PBE run on C14 CeOs2 (P63/mmc) finished: K_0 = 205 GPa